{"formula": "CaAg10Ga2", "sg": "Fmmm", "xc": "r²SCAN", "mean Ca Bader volume [Å^3]": 14.8, "mean Ag Bader volume [Å^3]": 19.3, "mean Ga Bader volume [Å^3]": 16.0}
{"formula": "TlSc3(BO3)4", "sg": "R32", "xc": "r²SCAN", "first-neighbor distance r(B–O) [Å]": 1.36, "first-neighbor distance r(Sc–O) [Å]": 2.09, "first-neighbor distance r(Tl–O) [Å]": 2.38}
{"formula": "KBaInP2", "sg": "Pbcm", "xc": "r²SCAN+rVV10", "theoretical band gap [eV]": 1.29}
{"formula": "GaAlS2Se", "sg": "Cm", "case": "under biaxial strain of +1% in the (100) plane, other dimensions fixed", "xc": "PET-OMAD-S (machine-learned potential)", "remark": "without LO-TO splitting", "highest phonon wavenumber at q = 0 (without LO–TO splitting) [cm⁻¹]": 480}
{"formula": "SrMn(CO3)2", "sg": "P-31c", "xc": "r²SCAN+U", "maximum on-site magnetic moment [μ_B]": 4.29, "μ_0M_s [T]": 0.00, "FM stabilisation energy against the most favourable competing order [meV per magnetic atom]": -4}
{"formula": "Ca4Ni3C5", "sg": "C2/m", "xc": "HSE06 with spin–orbit coupling", "thermoelectric power of the undoped crystal at 600 K [uV/K]": -7, "thermoelectric power of the undoped crystal at 900 K [uV/K]": -16}
{"formula": "Ba3GaAlSi2", "sg": "Imm2", "xc": "r²SCAN", "remark": "metallic, and in good metals electrons carry most of the heat", "B/G ratio": 1.57, "speed of sound (longitudinal) [km/s]": 4.02, "shear-wave speed cs [km/s]": 2.36, "average sound speed v_avg [km/s]": 2.61, "Debye temperature (ΘD) [K]": 247, "glass limit of κ_lat [W m⁻¹ K⁻¹]": 0.49}
{"formula": "Ni3PdZn4As4", "sg": "P-43m", "xc": "LAK", "remark": "doubtful: it includes the strain energy of another functional's geometry", "enthalpy of mixing ΔH_mix from the F-43m end members NiZnAs and PdZnAs [meV atom⁻¹]": -3.245}